Computed values

crystal; space group; case; method; remark; result
VMn3Ag3Se8; R-3m, no. 166; -; HSE06 hybrid DFT; -; calculated bandgap energy 0.00 eV
NpInTlCl6; P42nm, no. 102; -; r2SCAN+rVV10; -; "electron density-of-states effective mass 18 m₀; effective density of states at the conduction band edge at 300 K 1.9e+21 cm⁻³; CB1–CB2 separation within the CBM spin channel 0.00 eV; effective mass (holes) 1.4 m₀; density of states effective mass of holes 1.3 m₀; effective density of states in the valence band at 300 K 3.9e+19 cm⁻³"
Mg2CdO3; P-3m1; -; HSE06 hybrid DFT; -; calculated bandgap energy 3.68 eV
PtTe2/4H-SiC(000-1) stack; -; -; r2SCAN meta-GGA; -; interfacial energy 0.86 J/m2
Pd4MgLa2Ge3; P-4m2, no. 115; -; r2SCAN meta-GGA; -; "Ge 4s orbital occupancy per atom 1.4; Ge 4s-band center vs. EF (occupied states) -8.84 eV; Ge 4p orbital occupancy per atom 3.0; Ge 4p-band center vs. EF (occupied states) -2.93 eV"
Nb2O13Se4; Pc, no. 7; -; r2SCAN meta-GGA; -; "E_hull 0.0 meV/atom; cohesive energy 4.68 eV per atom; density ρ 4.26 g/cm3"
HgNa4As2; R-3m, no. 166; -; r2SCAN+rVV10; -; "hole effective mass mh* in the (001) plane 1.1 m₀; effective mass of holes in the c direction 1.5 m₀"
PaTl2CsI8; P2/m, no. 10; -; r2SCAN+rVV10; -; "⟨q_Bader⟩(Cs) 0.84 e; ⟨q_Bader⟩(Tl) 0.58 e; ⟨q_Bader⟩(Pa) 2.13 e; ⟨q_Bader⟩(I) -0.52 e"
Re3Tl2S6; C2/c, no. 15; -; r2SCAN shifted to the HSE06 gap; -; "calculated absorption onset relative to the band gap 0.22 eV; threshold energy for direct absorption of 10 per micrometer 2.38 eV; α_dir(589 nm) 1.2 per μm; limiting efficiency of a 0.5-micrometre-thick solar cell based on the direct absorption spectrum 18.4 %"
Bi8La10O27; P1, no. 1; -; r2SCAN meta-GGA; -; "E_hull 3 meV/atom; cohesive energy 5.65 eV per atom; density ρ 7.10 g/cm3; energy of formation including the spin-orbit interaction -2.595 eV per atom"
SnRhNiMg; F-43m, no. 216; -; r2SCAN meta-GGA; -; E_f -0.41 eV per atom
SrB5O7F3; Cmc21; -; r2SCAN meta-GGA; -; "n (E ∥ a) 1.560; refractive index for polarisation parallel to the b-axis 1.462; refractive index for light polarized along the c axis 1.540"
Li2Zr6Ta3C6O6; C2/m; -; r2SCAN meta-GGA; -; net spin moment 0.00 Bohr magnetons per atom
CsGeTlCl6; P312, no. 149; -; PBEsol+D3(BJ); -; average electron effective mass 1.60 m₀
cubic CuBr(100) on monoclinic ZnAs2(100); -; -; r2SCAN+rVV10; -; "work of separation 0.541 J/m2; shortest interfacial contact distance 2.31 angstrom; interface dipole potential step ΔV 0.733 eV"
wurtzite BeTe; P63mc, no. 186; -; r2SCAN meta-GGA; -; "C11 121 GPa; C12 33.7 GPa; C13 20.8 GPa; C33 140 GPa; C44 35.3 GPa"
PuSrNaCl6; P-31c, no. 163; -; r2SCAN+U; -; magnetic moment at the Pu site 4.72 μ_B
Co3Nb2B2; C2/m, no. 12; -; r2SCAN meta-GGA; metallic, and in good metals electrons carry most of the heat; "B/G 1.61; longitudinal sound velocity vL 7.34 km s⁻¹; transverse acoustic velocity 4.28 km s⁻¹; vm 4.75 km s⁻¹; Debye temperature TD 638 K; minimum lattice thermal conductivity κ_min 1.8 W/(m K)"
YAg2Sr; Fm-3m, no. 225; -; DFT (PBEsol); -; B0 53 GPa
AlInPSb; R3m, no. 160; +2.4% uniaxial strain along [1-100], other dimensions held; MACE-MPA-0 (machine-learned potential); -; lowest optical-branch frequency at the BZ center (negative for an imaginary mode) 32.81 cm⁻¹
AgPt2Pd4; R-3m, no. 166; -; r2SCAN meta-GGA; -; "NN Pd–Pd separation 2.75 angstrom; NN Ag–Ag separation 2.77 angstrom; NN Pt–Pt separation 2.77 angstrom"
Al3Fe4Ge; I4/mmm, no. 139; double counting: fixed, bands: pbesol, kelvin: 600; PBEsol+DMFT at 600 K with a fixed double counting, paramagnetic; -; "paramagnetic DMFT band gap 0.0 eV; m*/m_band (DMFT) 1.97; linear specific-heat coefficient γ (DMFT, per f.u.) 43.5 mJ/(mol K²); max. long-lived local moment mz (DMFT, PM phase) 0.75 μ_B; max. local √⟨m_z²⟩ (DMFT) 1.84 μ_B"
RbKCdBr4; P21/m; -; r2SCAN + spin-orbit coupling; -; r2SCAN+SOC band gap 3.72 eV
Ga4CdAs4S; R3m, no. 160; -; r2SCAN meta-GGA; signs depend on the cell's orientation; "second-harmonic generation coefficient d33 98.0 pm/V; second-harmonic generation coefficient d22 -85.3 pm/V; second-harmonic generation coefficient d31 -54.6 pm/V"